r2SCAN gives AgPdScY [P4mm] a principal EFG component V_zz at the Y site of -2.98 ×10²¹ V/m², an asymmetry parameter η of the Y EFG tensor of 0.00, a principal EFG component V_zz at the Sc site of 1.07 ×10²¹ V/m², an asymmetry parameter η of the Sc EFG tensor of 0.00, an abs(C_Q) for Sc of 5.68 MHz and a Sc NQR frequency ν_NQR (highest line) of 1.22 MHz. PBEsol predicts that Mg3Pd2 [P-3m1] has a lowest zone-centre optic mode frequency (negative when imaginary) of 113.9 1/cm. r2SCAN+U predicts that Cu2TlF4 [C2/c] has a total magnetic moment per atom of 0.00 μB per atom. HSE06 gives SeS7 [P-1] a calculated band-gap energy of 2.71 eV. MACE-MPA-0 (machine-learned potential) gives SnHf2 [I4/mmm] a lowest zone-centre optic mode frequency (negative when imaginary) of 102.9 1/cm. r2SCAN predicts that Cu2YGdO2S2 [P4mm] has a total magnetic moment per atom of 0.00 μB per atom. r2SCAN+rVV10 predicts that Ag3GeTe4 [I-42m] has a principal EFG component V_zz at the Ge site of -0.01 ×10²¹ V/m², a principal EFG component V_zz at the Te site of 43.0 ×10²¹ V/m² and an asymmetry parameter η of the Te EFG tensor of 0.06. r2SCAN gives Be2MgN2 [P-3m1] a density of 3.09 g/cm³, an E_hull (compound itself excluded from the hull) of -93 meV/atom and a cohesive energy per atom of 4.99 eV/atom. HSE06 gives In4Al4SbAs7 [P2] a calculated band-gap energy of 1.38 eV. r2SCAN gives ZrCaAs [I4/mmm] a real part of the dielectric constant at a wavelength of 633 nm of 2.0 and a dielectric loss factor ε″ at 633 nm wavelength of 7.1. r2SCAN gives Pt3IrLa4 [Pmm2] a g(E_F) of 0.66 per eV per atom. r2SCAN+rVV10 gives Mg4Te3S(0 1 0) surface [Pmn21] (Mg2Te2 termination above MgS) an energy of occupied surface states above the valence band maximum of 0.43 eV and a mean of the two principal surface stresses (tension positive) of 0.3 N/m. HSE06 predicts that holes in Sc2W3O12 [Pbcn] (remark: The holes are so heavy that they may hop rather than move in bands, which the calculation assumes) has a thermoelectric power at 600 K and a carrier density of 1e+18 cm⁻³ of 793 μV K⁻¹, a thermoelectric power at 600 K and a carrier density of 1e+19 cm⁻³ of 594 μV K⁻¹, a thermoelectric power at 600 K and a carrier density of 1e+20 cm⁻³ of 396 μV K⁻¹ and a thermoelectric power at 600 K and a carrier density of 1e+21 cm⁻³ of 203 μV K⁻¹. r2SCAN+U+rVV10 predicts that NH4CrF4 [P42/mbc] has an average atomic basin volume of nitrogen from Bader analysis of 14.3 Å3, an average atomic basin volume of hydrogen from Bader analysis of 2.6 Å3, an average atomic basin volume of chromium from Bader analysis of 7.3 Å3 and an average atomic basin volume of fluorine from Bader analysis of 13.6 Å3. r2SCAN+U predicts that FeBiPb2O6 [C2/m] has an abs(m_spin) on Fe (SOC) of 3.92 μB. r2SCAN predicts that IrSr3C4 [C2/m] has a ħω_p (intraband, unscreened) of 2.36 eV, a minimum unscreened ħω_p over polarizations of 1.60 eV, a lowest-energy plasmon of 1.12 eV, a width Δ(ħω) of the transparency band above the plasmon of 0.00 eV and a total solar absorptance of an opaque surface of 68 %. EAM (force field) gives Al3PtTi2 [R-3m] (remark: doubtful: it relaxed to a cell whose proportions differ from the given one's by over 8%) a lowest zone-centre optic mode frequency (negative when imaginary) of -63.24 1/cm. r2SCAN gives ZnCdS2 [Pna21] a root-mean-square displacement of Cd along one axis at 298 K of 0.121 Å, a root-mean-square displacement of Zn along one axis at 298 K of 0.111 Å and a root-mean-square displacement of S along one axis at 298 K of 0.103 Å. r2SCAN predicts that PdWHf2 [P4/mmm] has a real part of the dielectric constant at a wavelength of 633 nm of 2.7 and a dielectric loss factor ε″ at 633 nm wavelength of 22. r2SCAN predicts that Cr3Cu2GeS8 [R-3m] (T = 600 K) (remark: metallic, and in good metals electrons carry most of the heat; the lattice part leaves out scattering by electrons, so may be too high) has a phonon thermal conductivity (κ_ph) of 5.9 W/(m·K), an isotopically pure lattice thermal conductivity of 6.0 W/(m·K), a κ_lat (grain size 100 nm) of 3.2 W/(m·K), a lattice thermal diffusivity of 2.5 mm²/s, a constant-volume heat capacity of 2.33 MJ/(m³ K) and an anharmonic phonon line width in % of frequency (heat-capacity-weighted average) of 2.8. HSE06 predicts that the Mg_In-Cd_In complex in zinc-blende indium(III) phosphide (remark: the host may rearrange around Cd_In–Mg_In(0); shallow levels aren't counted) has a most positive stable charge state of 0 e. r2SCAN predicts that SrLiSbS3 [P21/c] has a band gap pressure coefficient of -51.1 meV/GPa, a calculated ∂E_g/∂(ln V) of 1.55 eV, a calculated V(∂E_g^dir/∂V) of 1.62 eV and a bulk modulus (K) of 30.4 GPa. r2SCAN gives BaB2C2 [I4/mcm] a bulk/shear modulus ratio of 1.47, a compressional wave velocity of 7.27 km/s, a sound velocity v_T (shear mode) of 4.34 km/s, an average sound velocity of 4.80 km/s, a T_D of 603 K and a theoretical minimum κ_L of 1.6 W/(m·K). PBEsol gives AlAuNb [P63/mmc] an average DOS within approximately ±0.2 eV of the Fermi level of 0.680 states/eV per atom, a polycrystalline shear modulus in the Voigt-Reuss-Hill approximation of 77.26 GPa, an aggregate Young's modulus Y (VRH) of 201.6 GPa, a c11 of 291.0 GPa, a c12 of 142.8 GPa and a c13 of 114.4 GPa.